Calculations on Cr₂Pd₄Au₃ (space group No. 12) with r²SCAN yield a B0 of 157 GPa.